Simulation summary

LDA gives a neutral vacant Ge site (VGe) (site 2 of 7) in SnGe13 (tin germanide) (Imm2) (supercell of 28 atoms) a density of states within about 0.4 eV of the Fermi energy of 0.160 states/eV per atom.
r2SCAN+rVV10 predicts that Rb3Sc3HfSe8 (rubidium scandium hafnium selenide) (R-3m) has an atomic volume of 28.3 Å³/atom.
r2SCAN+rVV10 with HSE06 band edges predicts that Li substituting for Zn (LiZn) in CsErZnSe3 (cesium erbium zinc selenide) (Cmcm) (growth conditions most conducive to defect formation) (remark: further charges may be stable) has a formation energy (EF = Eg/2) of -0.52 eV.
r²SCAN predicts that Ni6Pt5Ge (nickel platinum germanide) (Immm) has a N(EF) of 1.11 per eV per atom.